First-principles data

DFT-PBEsol run on delafossite copper indium oxide in #166 finished: cell volume (hexagonal axes, 12 atoms) = 164.2 Å³
MACE-MPA-0 (machine-learned potential) run on tetragonal La2MoAl8 in #123 finished: cell volume (Z = 1) = 230.4 Å³, volume per atom = 20.94 Å³
DFT (r2SCAN) run on Ti3ZnN in Cmcm finished: cell volume = 270.2 Å³, number of atoms in the cell = 20
DFT (r2SCAN) run on ferruccite (sodium tetrafluoroborate) finished: cell volume (Z = 4) = 278.9 Å³
DFT-PBEsol run on CsAuS2O8 in P-1 finished: cell volume = 197.1 Å³, number of formula units Z = 1, volume per atom = 16.43 Å³
DFT (LDA) run on triclinic As5P3 in #1 (remark: doubtful: it relaxed to a cell whose proportions differ from the given one's by over 8%) finished: cell volume = 158.2 Å³, number of formula units Z = 1
r2SCAN+rVV10 run on monoclinic Ni4CdSb in #12 finished: cell volume (12 atoms) = 158.8 Å³
DFT (r2SCAN) run on tetragonal neptunium diselenide in #129 finished: cell volume (6 atoms) = 144.7 Å³
DFT (r2SCAN) run on Ba3MgNb32O56 in Pm finished: cell volume = 1149 Å³, number of atoms in the cell = 92
hybrid DFT (HSE06) run on tetragonal Ta3Nb2Rh in #123 finished: cell volume (6 atoms) = 103.2 Å³
SevenNet-0 (machine-learned potential) run on orthorhombic VNbO4 in #65 finished: cell volume = 140.6 Å³, number of atoms in the cell = 12
DFT (r2SCAN) run on NbRu2Al in Pm-3m finished: cell volume = 233.5 Å³, number of atoms in the cell = 16
DFT-PBE run on cubic tungsten in #229 finished: cell volume = 32.04 Å³, number of atoms in the cell = 2
r2SCAN+rVV10 run on LiBiS2 in I41/amd finished: cell volume (Z = 4) = 340.3 Å³, volume per atom = 21.27 Å³
DFT (r2SCAN) run on HgHfF6 in R-3 finished: cell volume (hexagonal axes) = 389.8 Å³, number of formula units Z = 3
r2SCAN+rVV10 run on trigonal germanium disulfide in #154 finished: cell volume (Z = 12) = 1269 Å³
r2SCANh run on Te2O5 in P21 finished: cell volume (14 atoms) = 197.7 Å³
r2SCAN+rVV10 run on NH4In2I3 in Cmm2 finished: cell volume (Z = 2) = 451.0 Å³
DFT (r2SCAN) run on tetragonal ScNb4Ru5 in #123 finished: cell volume = 159.0 Å³, number of atoms in the cell = 10
DFT (LDA) run on L12 Pu3Ga (remark: not the ground state) finished: cell volume = 82.61 Å³, number of formula units Z = 1
DFT-PBEsol run on tetragonal RuAl3 in #129 finished: cell volume = 114.1 Å³, number of formula units Z = 2, volume per atom = 14.26 Å³
DFT-PBEsol run on orthorhombic ThCr2GeC in #63 finished: cell volume = 300.4 Å³, number of formula units Z = 4
DFT-PBEsol run on tetragonal Sr2HfNbO6 in #123 finished: cell volume (10 atoms) = 133.9 Å³
DFT (LDA) run on orthorhombic silicon monoselenide in #74 finished: cell volume = 204.0 Å³, number of formula units Z = 4